Computed values

| formula | space group | theory | remark | net moment [μB/formula unit] |
|---|---|---|---|---|
| CeCuOTe | P4/nmm | mBEEF | another spin order may be lower | 1.0 |
| mercury platinum sulfide HgPt₃₅S₃₆ | Pmmm | r2SCANh | - | 0.00 |